Simulation summary

When spinel CdSc2S4 is calculated with r²SCAN, the occupation n_4d per Cd atom is 10, the DOS-weighted average of E − E_VBM over occupied Cd 4d states is -7.74 eV, the occupation n_3d per Sc atom is 1.6, the occupation n_3p per S atom is 4.9 and the DOS-weighted average of E − E_VBM over occupied S 3p states is -2.05 eV.
When hexagonal Y3BeCrS7 (P63, No. 173) is calculated with r²SCAN, the occupation n_4d per Y atom is 1.7, the occupation n_3d per Cr atom is 4.8, the DOS-weighted average of E − E_VBM over occupied Cr 3d states is -2.41 eV, the occupation n_3p per S atom is 4.7 and the DOS-weighted average of E − E_VBM over occupied S 3p states is -2.39 eV.
When Pd2RhO4 (C2/m) is calculated with r²SCAN, the occupation n_4d per Pd atom is 8.5, the Pd 4d-band center vs. EF (occupied states) is -3.09 eV, the occupation n_4d per Rh atom is 7.0, the Rh 4d-band center vs. EF (occupied states) is -3.28 eV, the occupation n_2p per O atom is 4.8 and the O 2p-band center vs. EF (occupied states) is -4.38 eV.
We ran r²SCAN on monoclinic Ba3Pd2Au4 (C2/m, No. 12) and found that its occupation n_5p per Ba atom is 6.0, its Ba 5p-band center vs. EF (occupied states) is -13.71 eV, its occupation n_4d per Pd atom is 9.6, its Pd 4d-band center vs. EF (occupied states) is -2.19 eV, its occupation n_5d per Au atom is 9.8 and its Au 5d-band center vs. EF (occupied states) is -4.35 eV.
We ran r²SCAN on LaPd2Sn (Pnma) and found that its occupation n_5d per La atom is 2.0, its La 5d-band center vs. EF (occupied states) is -2.53 eV, its occupation n_4f per La atom is 0.2, its La 4f-band center vs. EF (occupied states) is -2.15 eV, its occupation n_4d per Pd atom is 9.3 and its Pd 4d-band center vs. EF (occupied states) is -3.23 eV.
When tetragonal Ti3P (I-4, No. 82) is calculated with r²SCAN, the occupation n_3d per Ti atom is 3.0, the Ti 3d-band center vs. EF (occupied states) is -1.45 eV, the occupation n_3p per P atom is 3.9 and the P 3p-band center vs. EF (occupied states) is -4.41 eV.
When Y6Sn2BiSe3 (C2/m) is calculated with r2SCAN+rVV10, the occupation n_6s per Bi atom is 1.6, the Bi 6s-band center vs. EF (occupied states) is -11.32 eV, the occupation n_6p per Bi atom is 3.8, the Bi 6p-band center vs. EF (occupied states) is -2.66 eV, the occupation n_4p per Se atom is 4.7 and the Se 4p-band center vs. EF (occupied states) is -4.71 eV.
We ran r²SCAN on MgZrInGa (Pmmm) and found that its occupation n_4d per Zr atom is 3.5, its Zr 4d-band center vs. EF (occupied states) is -2.04 eV, its occupation n_5s per In atom is 1.2, its In 5s-band center vs. EF (occupied states) is -6.34 eV, its occupation n_5p per In atom is 2.4 and its In 5p-band center vs. EF (occupied states) is -3.33 eV.